Calculated properties

| Formula | Space group | Case | Functional | Remark | Result |
|---|---|---|---|---|---|
| TaCrC | P3m1 | +0.75% biaxial strain in the (11-20) plane | optB88-vdW | - | density of electronic states g(E) within roughly 0.2 eV on either side of the Fermi level 0.459 states/eV per atom; avg. Fermi velocity v$_{F}$ 3.806 10⁵ m/s |
| Ba5In2Sb6 | Pbam | - | r²SCAN+rVV10 | - | energy spacing of the two uppermost valence bands 0.00 eV |
| MgIr$_{7}$ | No. 225 | - | r²SCAN | - | compression modulus 323 GPa |
| ScGa$_{3}$N$_{4}$ | No. 8 | V$_{\mathrm{Ga}}$ center, 2a (0.5, 0, 0.49), allowed μ$_{i}$ giving the lowest defect ΔH$_{f}$ | r²SCAN with HSE06 band edges | further charges may be stable | E$_{f}$(q = +3, E$_{F}$ = E$_{VBM}$) 3.71 eV; E$_{f}$(q = +2, E$_{F}$ = E$_{VBM}$) 4.14 eV; E$_{f}$(q = +1, E$_{F}$ = E$_{VBM}$) 5.58 eV; E$_{f}$(q = 0, E$_{F}$ = E$_{VBM}$) 7.41 eV; E$_{f}$(q = -1, E$_{F}$ = E$_{VBM}$) 8.61 eV; E$_{f}$(q = -2, E$_{F}$ = E$_{VBM}$) 10.43 eV |
| VTc(100) [Pm-3m]/AgAlS$_{2}$(101) [I-42d] stack | - | - | r²SCAN+rVV10 with HSE06 band edges | this method failed a lab check: a barrier's change between two metals on one substrate | electron barrier height 0.908 eV; hole barrier height 2.28 eV |
| PtP2O6 | Pmna | N on O's site, site 4g at 0.25 0.35 0.25 | r²SCAN with HSE06 band edges | further charges may be stable | PL FWHM (300 K, electron capture, initial charge 0) 0.64 eV |
| Rh$_{5}$Zn$_{2}$Al | No. 139 | - | r²SCAN | - | computed VBM–CBM gap 0.00 eV |
| V$_{4}$Mo | No. 166 | - | r²SCAN | - | interband part of Im ε(ω) at a photon energy of 3 eV 23; interband part of Im ε(ω) at a photon energy of 5 eV 12 |
| PtTi$_{2}$Te$_{6}$ | No. 162 | - | r²SCAN+rVV10 | - | spectral position of the reflectivity minimum 630 nm; dip reflectance 39 % |
| trirutile Ta$_{2}$VO$_{6}$ | - | - | GW (G0W0@r²SCAN) | - | quasiparticle weight at the valence band maximum 0.59; quasi-particle pole strength at the conduction band bottom 0.74 |
| Rb$_{3}$LiPa$_{2}$S$_{6}$ | No. 12 | - | r²SCAN+rVV10 shifted to the HSE06 gap | - | index of refraction at 589 nm for light polarized perpendicular to the ab-plane 2.14; refractive index along the a axis at 589 nm 2.25; n (E ∥ b, λ = 589 nm) 2.25 |
| AcPaMo2O8 | I-4 | - | HSE06 | - | max. abs. magnetic moment per Mo atom (within atomic spheres) 1.03 μ_B; max. abs. magnetic moment per Pa atom (within atomic spheres) 0.14 μ_B |